DFT results

Ca2FeO3Br [P4/nmm] was studied in DFT (LDA) (remark: not the ground state), where its magnetic moment per formula unit equals 4.34 μB.
Sc₄LiCu [No. 65] was studied in DFT (LDA) (remark: doubtful: a missing or small moment may come from starting with too little spin, or none), where its magnetic moment per formula unit equals 0.00 μB.
Within DFT (r2SCAN), Y2PtGe [P21/m] is found to have a magnetic moment per formula unit of 0.00 μB.
Within HSE06+D3, CsYZnTe₃ [No. 63] is found to have a magnetic moment per formula unit of 0.00 μB.
Within r²SCAN+rVV10, H₄Si₅C₂O₈ [No. 82] is found to have a magnetic moment per formula unit of 0.00 μB.
Within rev-vdW-DF2, GeSbSe [No. 164] is found to have a magnetic moment per formula unit of 0.00 μB.
Within DFT (r2SCAN), SrPt₃Ag₂ [No. 191] is found to have a magnetic moment per formula unit of 0.00 μB.
Ni₄Ir₃Al₄Si₄ [No. 215] was studied in DFT (r2SCAN), where its magnetic moment per formula unit equals 0.00 μB.